## CaNbPd6 (P4/mmm, #123)
r²SCAN results
maximum ρλ over the transport axes: 51.9 ×10⁻¹⁶ Ω m²

## CaLaY2Bi4 (P2/m, #10)
r2SCAN+rVV10 results
maximum ρλ over the transport axes: 43.6 ×10⁻¹⁶ Ω m²

## AgRhF5 (C2/c)
r²SCAN results
maximum ρλ over the transport axes: 422 ×10⁻¹⁶ Ω m²
transport spin polarization: -100 %

## LaPd2Cu (R-3m, #166)
r²SCAN results
maximum ρλ over the transport axes: 22.3 ×10⁻¹⁶ Ω m²

## TaNb2W (P4/mmm, #123)
r²SCAN results
maximum ρλ over the transport axes: 5.14 ×10⁻¹⁶ Ω m²

## YMg2Pd9 (P4/mmm, #123)
r²SCAN results
maximum ρλ over the transport axes: 12.7 ×10⁻¹⁶ Ω m²

## ZrTa4Mo5 (P4/mmm, #123)
r²SCAN results
maximum ρλ over the transport axes: 11.3 ×10⁻¹⁶ Ω m²

## Ni3AgSb8 (R-3)
r²SCAN results
maximum ρλ over the transport axes: 26.3 ×10⁻¹⁶ Ω m²

## FeAgZn (P4/nmm, #129)
r²SCAN results
maximum ρλ over the transport axes: 35.9 ×10⁻¹⁶ Ω m²

## Tm5Ir2 (C2/c, #15)
r²SCAN results
maximum ρλ over the transport axes: 40.9 ×10⁻¹⁶ Ω m²

## Gd2Fe17N3 (R-3m, #166)
r²SCAN results
maximum ρλ over the transport axes: 32.4 ×10⁻¹⁶ Ω m²
transport spin polarization: 32 %

## CaAgSn3 (Cm)
r²SCAN results
maximum ρλ over the transport axes: 92.5 ×10⁻¹⁶ Ω m²

## La4AuC (C2/c, #15)
r²SCAN results
maximum ρλ over the transport axes: 31.5 ×10⁻¹⁶ Ω m²

## ErCrB4 (Pbam, #55)
r²SCAN results
maximum ρλ over the transport axes: 315 ×10⁻¹⁶ Ω m²

## ScZr4Ni5Sn5 (R3m, #160)
r²SCAN results
maximum ρλ over the transport axes: 129 ×10⁻¹⁶ Ω m²

## YMgSn (Pnma, #62)
r²SCAN results
maximum ρλ over the transport axes: 39.8 ×10⁻¹⁶ Ω m²
transport spin polarization: 14 %